Simulation summary

[HSE06 without dispersion (on r2SCAN+U+rVV10's structures)] rhombohedral H2Mg4NiO6 (R-3m), scheme: MBD-FI, parts: layers: E_exf (HSE06, no dispersion) = 8.7 meV Å⁻²